compound; symmetry; theory; result
tetragonal CaClF₂Li; P4/nmm; DFT-r2SCAN; "density 2.54 g/cm³; energy above competing phases 79 meV/atom; cohesive energy 4.64 eV/atom"
hexagonal K₃LuO₇Si₂; P6₃/mmc; DFT-r2SCAN; "density 3.86 g/cm³; energy above competing phases -59 meV/atom; cohesive energy 5.71 eV/atom"
GaNbOCl5; P-1; DFT-r2SCAN; "density 2.51 g/cm³; energy above competing phases 37 meV/atom; cohesive energy 3.99 eV/atom"
cubic K₂O₆TcU; Fm3̄m; DFT-r2SCAN; "density 6.17 g/cm³; cohesive energy 5.57 eV/atom"
rhombohedral CCl₂La₂; R3̄m; r²SCAN+D4; density 4.53 g/cm³
orthorhombic BiHf₂KO₆; Pmn2₁; DFT-PBE; "density 8.10 g/cm³; energy above competing phases 4 meV/atom; cohesive energy 6.12 eV/atom"
tetragonal BaBiMn₂Sn; P4/nmm; DFT-r2SCAN; "density 6.73 g/cm³; cohesive energy 3.26 eV/atom; states at Fermi level 0.20 per eV per atom"
orthorhombic As₄Cu₂Sr; Fddd; DFT-r2SCAN; "density 5.66 g/cm³; cohesive energy 3.41 eV/atom; states at Fermi level 0.23 per eV per atom"